Simulation summary

In experiments on RbVBr3 (P63/mmc), the ordered moment is 1.5 μB (hexagonal, for V, extrapolated to 0 K). We ran r2SCAN+U+rVV10 on hexagonal RbVBr3 [#194] and found that its largest spin moment within a sphere is 2.53 μB and its best other order less best altermagnet is -0.9 meV per magnetic atom.
When orthorhombic Nb11Ru [#71] is calculated with r²SCAN, the mean Bader charge (Nb) is 0.13 e and the mean Bader charge (Ru) is -1.46 e.
When rhombohedral CeOsP2 [#166] is calculated with r²SCAN, the hole mass (in the ab plane) is 0.79 m_e and the hole mass (along c) is 0.81 m_e.
When hexagonal InTi4N2S [#187] is calculated with r²SCAN, the colour CIELAB (L*) is 78, the colour CIELAB (a*) is 0.00, the colour CIELAB (b*) is 6 and the colour CIELAB (C*) is 6.
We ran r²SCAN on tetragonal MnRuZn2 [#139] and found that its interband ε2 (3 eV) is 15 and its interband ε2 (5 eV) is 6.5.
We ran HSE06 on CrAl4 [Im-3m] and found that its volume is 17.9 Å³/atom.
We ran r²SCAN on the tetragonal CaLaPt (110) surface [#123] and found that its surface energy is 0.63 J/m2.
When tetragonal Ca2SnBiN [#123] is calculated with r²SCAN (remark: metallic, and in good metals electrons carry most of the heat), the bulk over shear modulus is 1.83, the longitudinal sound speed is 4.19 km/s, the transverse sound speed is 2.36 km/s, the mean sound speed is 2.62 km/s, the Debye temperature is 274 K and the minimum lattice thermal conductivity is 0.61 W/(m K).
We ran r2SCAN+rVV10 shifted to the HSE06 gap on triclinic Bi14PdBr16 [#2] and found that its calculated onset above band gap is 0.12 eV, its onset of direct absorption at 10 per μm is 2.10 eV, its direct absorption at 589 nm is 10 per μm and its efficiency of an ideal solar cell 0.5 μm thick by direct absorption is 27.9 %.
When monoclinic MnCrS4 [#10] is calculated with r2SCAN with spin–orbit coupling, the orbital moments (spins along b, Cr) is -0.023 μB.
When Fr4US5 [I4] is calculated with r2SCAN+rVV10, the volume is 37.2 Å³/atom.
When orthorhombic NbMo5 [#65] is calculated with r²SCAN, the shear modulus is 114 GPa, the Young's modulus is 298 GPa, the Poisson ratio is 0.31, the density is 9.92 g/cm³, the hydrostatic bulk modulus is 256 GPa and the universal anisotropy index is 0.34.
We ran OFR2 on tetragonal La2Ni4Al3Si [#115] (keeping the La2Pd4Al3Si lattice) (remark: doubtful) and found that its density of states within about 0.2 eV of the Fermi level is 0.749 states/eV per atom.
We ran r2SCAN with HSE06 band edges on Fe on Bi's site in LaBiO4 [C2/c] (in equilibrium with the phases into which the crystal would decompose) (remark: further charges may be stable) and found that its formation energy with Fermi level at valence band top (charge -3) is 8.42 eV.
We ran HSE06 with spin–orbit coupling on monoclinic CaSnS2 [#11] and found that its undoped Seebeck coefficient (best conducting, 600 K) is 194 μV/K, its undoped Seebeck coefficient (best conducting, 900 K) is 137 μV/K, its undoped Seebeck coefficient (second, 600 K) is 185 μV/K, its undoped Seebeck coefficient (second, 900 K) is 151 μV/K, its undoped Seebeck coefficient (third, 600 K) is -747 μV/K and its undoped Seebeck coefficient (third, 900 K) is -558 μV/K.
When Mg on the vanadium site (Mg_V) in columbite-type magnesium metavanadate is calculated with r2SCAN with HSE06 band edges, the transition level above valence band (-2/-3) is 2.62 eV and the transition level below conduction band (-2/-3) is 0.94 eV.
When C-type thulium disilicate (at a temperature of 600 K) is calculated with r²SCAN, the cubic forces at classical thermal displacements percent of harmonic is 19, the four phonon percent of heat carrying phonons scattering is 19 and the tunnelling percent of conductivity is 10.
When monoclinic C10H11F3O2S [#4] is calculated with r2SCAN+rVV10, the field gradient Vzz (S) is -19.5 ×10²¹ V/m², the field gradient's asymmetry (S) is 0.30, the quadrupole coupling size (S) is 32.8 MHz and the highest NQR line (S) is 16.7 MHz.
We ran r2SCAN+rVV10 on monoclinic C6H2BrF3 [#7] and found that its energy above hull is 290 meV/atom, its cohesive energy is 5.07 eV/atom and its density is 2.35 g/cm³.
We ran r²SCAN on orthorhombic Mg2Pd3Au3 [#47] and found that its nearest neighbours (Mg–Pd) is 2.77 Å, its nearest neighbours (Au–Au) is 2.81 Å and its nearest neighbours (Pd–Au) is 2.81 Å.
When tetragonal NbIr4Al5 [#123] is calculated with r²SCAN, the mean Bader basin volume (Nb) is 18.7 Å³, the mean Bader basin volume (Ir) is 23.3 Å³ and the mean Bader basin volume (Al) is 5.7 Å³.
We ran HSE06 on tetragonal Pu2Rh2In [#127] (ε_[100] = +0.8%, uniaxial) and found that its calculated band gap is 0.00 eV.
When monoclinic InSbO4 (indium antimonate) [#14] is calculated with r²SCAN, the rms displacement at 298 K (O, a) is 0.077 Å, the rms displacement at 298 K (O, b) is 0.083 Å and the rms displacement at 298 K (O, c) is 0.078 Å.
We ran r²SCAN on tetragonal Ti2Ru5GeB2 [#127] and found that its mean Bader basin volume (Ti) is 9.4 Å³, its mean Bader basin volume (Ru) is 15.7 Å³, its mean Bader basin volume (Ge) is 12.4 Å³ and its mean Bader basin volume (B) is 7.3 Å³.